Simulation summary

NiCr in P4/mmm, #123
functional: r²SCAN
formation energy from the elements: 0.00 eV per atom

kesterite SnCoCu$_{2}$Se$_{4}$
functional: r²SCAN
formation energy from the elements: -0.35 eV per atom

In3GaAl2P2As4 in P1
functional: r²SCAN
formation energy from the elements: -0.48 eV per atom

Y2Pt2Sn in Cmmm
functional: r²SCAN
formation energy from the elements: -1.18 eV per atom

Cu$_{10}$Sb$_{3}$ in P6$_{3}$/m, #176
functional: r²SCAN
formation energy from the elements: 0.09 eV per atom

SrIr2Si2 in I4/mmm
functional: r2SCAN+SOC
formation energy from the elements: -0.94 eV per atom

RuCo$_{3}$GeSi$_{3}$ in R3, #146
functional: r²SCAN
formation energy from the elements: -0.39 eV per atom

Zn$_{3}$Ni$_{4}$Mn in R$\bar{3}$m, #166
functional: r²SCAN
formation energy from the elements: -0.25 eV per atom

In$_{2}$Sc$_{3}$Te$_{6}$ in C2/m, #12
functional: r2SCAN+D3(BJ)-ATM
remark: doubtful: it includes the strain energy of another functional's geometry
formation energy from the elements: -1.08 eV per atom

TaW4Mo in Cmm2
functional: r²SCAN
formation energy from the elements: -0.05 eV per atom

C$_{18}$H$_{14}$O$_{4}$S$_{3}$ in P2$_{1}$, #4
functional: r2SCAN+rVV10
formation energy from the elements: -0.10 eV per atom

Co$_{2}$Mg$_{2}$Ge in P4/mbm, #127
functional: SevenNet-l3i5 (machine-learned potential)
formation energy from the elements: -0.12 eV per atom

NbSe$_{2}$Br$_{2}$ in P$\bar{1}$, #2
functional: r2SCAN+rVV10
formation energy from the elements: -0.90 eV per atom

Mo$_{5}$TiGe$_{2}$ in P$\bar{4}$m2, #115
functional: r2SCAN-L
remark: doubtful: it includes the strain energy of another functional's geometry
formation energy from the elements: -0.24 eV per atom

Hf3Fe2Ag in P4/mmm
functional: r²SCAN
formation energy from the elements: -0.09 eV per atom

BiAcK$_{2}$S$_{4}$ in P2/m, #10
functional: r2SCAN-L
remark: doubtful: it includes the strain energy of another functional's geometry
formation energy from the elements: -1.53 eV per atom

Ag$_{3}$Au$_{2}$ in Immm, #71
functional: GGA-PBEsol
formation energy from the elements: -0.05 eV per atom

AlPtO$_{4}$ in Pmmm, #47
functional: r²SCAN
formation energy from the elements: -1.58 eV per atom

NbHf$_{2}$Ge in P4/mmm, #123
functional: GGA-PBEsol
formation energy from the elements: -0.38 eV per atom

GaAg$_{2}$BO$_{4}$ in I$\bar{4}$, #82
functional: r²SCAN
formation energy from the elements: -1.48 eV per atom

Ga$_{2}$Ni$_{21}$B$_{6}$ in Fm$\bar{3}$m, #225
functional: r²SCAN
formation energy from the elements: -0.29 eV per atom

Ba5MgIn2 in I4/mcm
functional: r²SCAN
formation energy from the elements: -0.31 eV per atom

ZnSi$_{3}$ON$_{4}$ in Cc, #9
functional: r²SCAN
formation energy from the elements: -1.31 eV per atom

Al$_{4}$IrCeSi$_{2}$ in P4/mmm, #123
functional: r²SCAN
formation energy from the elements: -0.70 eV per atom